Simulation summary

K8ThMo6O24 in #2 | HSE | calculated E_gap 5.54 eV